ZnCuAgSiTe4 (I-4, No. 82), temperature: 300 by Boltzmann equation in the hybrid HSE06 => average lattice thermal conductivity at 300 K from the Boltzmann transport equation (HSE06) 2.97 W/m-K, smallest principal value of the HSE06 BTE lattice thermal conductivity tensor at 300 K 2.92 W/m-K, max-to-min anisotropy ratio of the phonon thermal conductivity at 300 K from HSE06 BTE calculations 1.02, HSE06 average phonon linewidth-to-frequency ratio at 300 K 2.1 %, relative weight of the Wigner coherence term in κ_lat at 300 K (BTE with the HSE06 hybrid functional) 3.03 %
Ru2Ni2La2PbSrO12 (R3, No. 146), temperature: 300 by Boltzmann equation in the hybrid HSE06 (remark: without scattering by spins) => average lattice thermal conductivity at 300 K from the Boltzmann transport equation (HSE06) 1.10 W/m-K, smallest principal value of the HSE06 BTE lattice thermal conductivity tensor at 300 K 1.03 W/m-K, max-to-min anisotropy ratio of the phonon thermal conductivity at 300 K from HSE06 BTE calculations 1.10